First-principles data

Compound; Symmetry; Functional; Remark; Result
junction between InAs1−xSbx (x = 0.375) and GaSb grown on Al0.1875Ga0.8125Sb(001); -; HSE06 + spin-orbit coupling; a layer has next to no gap; "barrier height for electrons going from the first layer to the second layer 0.722 eV; barrier height for holes going from the first layer to the second layer -0.177 eV; computed band gap E_g of the first layer 0.022 eV; computed band gap E_g of the second layer 0.566 eV"
In2Te2S; C2/m; r²SCAN+rVV10; -; "average Bader volume of In 21.7 Å3; average Bader volume of Te 47.4 Å3; average Bader volume of S 34.6 Å3"
C24H24MnN6O4; P-1; r²SCAN+rVV10; -; "C11 32.3 GPa; C12 25.1 GPa; C13 16.3 GPa; C22 43.9 GPa; C23 18.7 GPa; C33 33.5 GPa"
ZrTiMo; I4mm; MACE-MPA-0 (machine-learned potential); -; "elastic stiffness c44 20.38 GPa; Poisson's ratio (Voigt–Reuss–Hill average) 0.383; longitudinal sound speed in the polycrystalline material 4.714 km/s; isotropic aggregate V_S 2.051 km/s; Debye temperature from elastic constants 260.2 K"
Zn3MgY; Cmcm; r2SCAN; -; resistivity–mean free path product along the worst axis 47.3 ×10⁻¹⁶ Ω m²
Ir5Fe3; Cmmm; r2SCAN; -; bulk elastic modulus 276 GPa
rock-salt ScS; Fm-3m; PET-OMAD-S (machine-learned potential); -; bulk elastic modulus 105 GPa
Al5Pd4La2; Fmmm; r2SCAN; -; "spectral reflectance R(λ) at 450 nm 45 %; spectral reflectance R(λ) at 550 nm 50 %; spectral reflectance R(λ) at 633 nm 53 %; spectral reflectance R(λ) at 650 nm 53 %"